First-principles data

Task: estimate the MS-B86bl result for K2H2SSe [P-1].
Answer: cell volume 331.1 Å³ and number of formula units Z 2

Q: What does GGA-PBE give for MnFePd6 [Fm-3m]?
A: The cell volume (32 atoms) is 476.6 Å³.

Task: estimate the r2SCAN+rVV10 result for MgAl2Te4 [I-4].
Answer: cell volume 450.8 Å³ and number of atoms in the cell 14

Task: estimate the r²SCAN result for grandidierite (MgAl3SiO6(BO3)).
Answer: cell volume (Z = 4) 653.4 Å³

Task: estimate the GGA-PBE result for HfSi3C2Ge2 [P3m1].
Answer: cell volume (8 atoms) 120.3 Å³

Task: estimate the HSE result for InAl3P3Sb [Pm].
Answer: cell volume (8 atoms) 189.8 Å³

Task: estimate the r²SCAN result for TiBe [Cmcm].
Answer: cell volume 103.8 Å³, number of formula units Z 4 and volume per atom 12.98 Å³

Q: What does PET-OMat-S (machine-learned potential) give for Rh2NiCuAl6 [Amm2]?
A: The cell volume is 274.7 Å³ and the number of formula units Z is 2.